DFT results

| Crystal | Space group | System | Functional | Phonon frequency below which 50% of the heat is carried [cm-1] | Phonon frequency below which 90% of the heat is carried [cm-1] |
|---|---|---|---|---|---|
| InGeSe3 | P-31m | evaluated at temperature T = 300 K | r²SCAN+rVV10 | 35 | 75 |
| V3Si2O8 | Pc | evaluated at temperature T = 300 K | r²SCAN+U | 88 | 201 |
| nickel orthoarsenate (Ni3(AsO4)2) | P-1 | evaluated at temperature T = 300 K | r²SCAN+U | 76 | 212 |
| AlVO3 | P21/m | evaluated at temperature T = 600 K | r²SCAN+U | 104 | 314 |
| LaNiO2 | P4/mmm | at 300 K | r²SCAN+U | 92 | 354 |
| Gd2SnS5 | Pbam | at 600 K | r2SCAN | 58 | 152 |
| InAlS3 | Cmc21 | at 600 K | r²SCAN+rVV10 | 38 | 142 |
| Mn2VS6 | C2/m | evaluated at temperature T = 300 K | r²SCAN+rVV10 | 38 | 144 |
| V3Sn | Pm-3n | evaluated at temperature T = 300 K | r2SCAN | 75 | 201 |
| KTbGeS4 | P21 | at 600 K | r²SCAN+rVV10 | 32 | 100 |
| V2MoSiO6 | P1 | evaluated at temperature T = 300 K | r²SCAN+U | 90 | 171 |
| Sr2SmSbO6 | P21/c | evaluated at temperature T = 300 K | r2SCAN | 56 | 179 |
| MgZrNi2Sb2 | I-42d | evaluated at temperature T = 600 K | r2SCAN | 68 | 138 |
| La2CuAlS5 | Cmc21 | evaluated at temperature T = 600 K | r2SCAN | 50 | 169 |
| BiGaTe | Pm | evaluated at temperature T = 600 K | r²SCAN+rVV10 | 27 | 73 |
| chalcopyrite-type zinc germanium diphosphide | - | evaluated at temperature T = 600 K | r2SCAN | 58 | 112 |
| MgCoPdO4 | Imma | evaluated at temperature T = 300 K | r²SCAN+U | 69 | 160 |
| ZnBeSe2 | Pmn21 | at 300 K | r2SCAN | 49 | 128 |
| Ba2GdCl7 | P21/c | at 300 K | r²SCAN+rVV10 | 28 | 130 |
| NiIn2SnO6 | R3 | evaluated at temperature T = 300 K | r²SCAN+U | 60 | 149 |
| MgInAlTe4 | I-4 | at 600 K | r²SCAN+rVV10 | 29 | 66 |
| CuPtWO6 | Pc | at 600 K | r2SCAN | 64 | 176 |
| Y3AgSiS7 | P63 | evaluated at temperature T = 300 K | r2SCAN | 50 | 110 |
| CuMoTeO6 | P21212 | evaluated at temperature T = 300 K | r²SCAN+rVV10 | 50 | 210 |